Crystal	Space group	Functional	Remark	Result
amorphous Al59Si41 oxide	-	r²SCAN+rVV10	a learned potential made the glass	density (d) 2.709 g cm⁻³; elastic modulus 103.368 GPa; average number of nearest neighbors per cation 4.265; bond length (mean) 1.732 Å; energy of formation -3.069 eV atom⁻¹
Cd3HgSe5TeZn2	No. 8	HSE	-	theoretical density 5.883 g cm⁻³; nearest-neighbor distance averaged over all atoms 2.566 Å; unit-cell parameter a 18.75 Å; unit-cell parameter b 4.293 Å; c-axis lattice parameter 8.581 Å; angle between the a and c axes of the conventional cell 103.3 degrees
amorphous As32Se26Te42	-	r²SCAN+rVV10	a learned potential made the glass	mass per unit volume 5.09 g cm⁻³
amorphous Ta69Ga26Bi5 oxide	-	r²SCAN+rVV10	a learned potential made the glass	mass per unit volume 7.15 g cm⁻³
Co5Ge	No. 12	r²SCAN	-	theoretical density 8.99 g cm⁻³; formation energy with respect to competing phases 40 meV atom⁻¹; cohesive energy per atom 4.58 eV atom⁻¹; N(EF) 0.68 per eV per atom
ordered In0.75Al0.25P	No. 121	r²SCAN	-	theoretical density 4.232 g cm⁻³; nearest-neighbor distance averaged over all atoms 2.445 Å; unit-cell parameter a 5.796 Å; c-axis lattice parameter 11.57 Å; mean bond length between the P site and its 4 nearest neighbours 2.510 Å
Ca2ZnGa7	P-4m2	r²SCAN	-	theoretical density 5.41 g cm⁻³; formation energy with respect to competing phases 1 meV atom⁻¹; cohesive energy per atom 2.98 eV atom⁻¹; N(EF) 0.21 per eV per atom
NNi2Zr6	No. 12	GGA-PBEsol	-	theoretical density 7.19 g cm⁻³; formation energy with respect to competing phases 16 meV atom⁻¹; N(EF) 0.75 per eV per atom
Ga2Te3Tm	No. 71	r²SCAN	-	theoretical density 6.65 g cm⁻³; formation energy with respect to competing phases 186 meV atom⁻¹; N(EF) 0.29 per eV per atom
amorphous Al24Cu60Zr16	-	r²SCAN	a learned potential made the glass	density (d) 6.886 g cm⁻³; energy of formation -0.177 eV atom⁻¹
HfTa3N6	P21/m	r²SCAN	-	theoretical density 12.29 g cm⁻³; cohesive energy per atom 7.27 eV atom⁻¹; N(EF) 0.20 per eV per atom
NTi2Zn	No. 194	r²SCAN	-	theoretical density 5.59 g cm⁻³; formation energy with respect to competing phases 39 meV atom⁻¹; cohesive energy per atom 5.05 eV atom⁻¹; N(EF) 0.47 per eV per atom
MgPtSn	P63mc	r²SCAN	-	theoretical density 9.35 g cm⁻³; formation energy with respect to competing phases 142 meV atom⁻¹; cohesive energy per atom 4.14 eV atom⁻¹; N(EF) 0.34 per eV per atom
N7Ti6Zr2	No. 225	r²SCAN	-	theoretical density 5.72 g cm⁻³; formation energy with respect to competing phases 79 meV atom⁻¹; cohesive energy per atom 6.67 eV atom⁻¹; N(EF) 0.58 per eV per atom
Al2Mg3Se6	No. 166	r²SCAN+rVV10	-	theoretical density 4.01 g cm⁻³; formation energy with respect to competing phases 13 meV atom⁻¹; cohesive energy per atom 3.91 eV atom⁻¹
La2Pt2O7	Fd-3m	r²SCAN	-	theoretical density 8.85 g cm⁻³; cohesive energy per atom 5.66 eV atom⁻¹